First-principles data

[r²SCAN] NaNb3O6 in No. 182: calculated minimum direct band gap = 0.38 eV
[r²SCAN] KCuZrSe3 in No. 63: ρ = 4.90 g/cm^3, cohesive energy per atom = 4.33 eV/atom